Calculated properties

With HSE06, we obtain for a titanium–carbon defect pair (Ti(Al)–C(Al)) in α-Al2O3 (R-3c) (remark: C_Al–Ti_Al(-1) has rearranged away from the named sites) a metastable transition level above valence band (-1/-2) of 6.22 eV and a metastable transition level below conduction band (-1/-2) of 1.89 eV.
Calculations on Sc6IrSb2 (P-62m) with r2SCAN yield a net spin moment (with spin-orbit coupling) of 3.17 μB per formula unit.
Calculations on Al7S10 (R32) with r2SCAN yield an electron density of states mass of 1.8 m_e, an effective density of conduction states at 300 K of 5.9e+19 per cm³, a distance to the next conduction band of 0.15 eV, a hole mass of 4.4 m_e, a hole density of states mass of 9.2 m_e and an effective density of valence states at 300 K of 7e+20 per cm³.
Calculations on TeO2/HfSe3 bilayer with r²SCAN+rVV10 with HSE06 band edges yield an electron barrier from the lower sheet into the upper of 1.70 eV.
With r²SCAN+U+rVV10, we obtain for In2GaTiBr6 (P-1) an energy above hull of 67 meV/atom and a density of 4.38 g/cm³.
With r²SCAN+rVV10, we obtain for GaCr4Te8 (F-43m) a plasma frequency of 1.60 eV, a rms Fermi velocity of 2.62 ×10⁵ m/s, a resistivity times mean free path of 53.5 ×10⁻¹⁶ Ω m² and a spin polarisation of current of 56 %.
Calculations on HfZrTiNi4As3P (Pm) (+2% biaxial strain in the (001) plane) with r2SCAN yield an energy relative to the unstrained cell of 9.071 meV/atom and a mean in-plane stress, positive in tension of 4.772 GPa.
With r2SCAN, we obtain for FePd2Pt8 (C2/m) a states at the Fermi level per eV per atom of its element (Fe 3d) of 0.32, a states at the Fermi level per eV per atom of its element (Pd 4d) of 0.95 and a states at the Fermi level per eV per atom of its element (Pt 5d) of 1.00.
Calculations on ZrVW (Imma) with r2SCAN yield an interband ε2 (3 eV) of 20 and an interband ε2 (5 eV) of 12.
With PBEsol, we obtain for Pr5Si4 (P41212) a density of 5.82 g/cm³, an energy above competing phases of 14 meV/atom and a states at Fermi level of 0.96 per eV per atom. Experimentally, it has a density of 5.829 g/cm³ (X-ray).
Calculations on CsSr(N3)3 (C2/c) with r2SCAN yield a nearest neighbours (N–N) of 1.17 Å, a nearest neighbours (Sr–N) of 2.68 Å and a nearest neighbours (Cs–N) of 3.16 Å.
Calculations on mobile electrons in HfZrO4 (Cmmm) with r²SCAN + spin-orbit coupling yield a Seebeck coefficient at 300 K (doping 1e+18 per cm³) of -611 μV/K, a Seebeck coefficient at 300 K (doping 1e+19 per cm³) of -413 μV/K, a Seebeck coefficient at 300 K (doping 1e+20 per cm³) of -222 μV/K and a Seebeck coefficient at 300 K (doping 1e+21 per cm³) of -71 μV/K.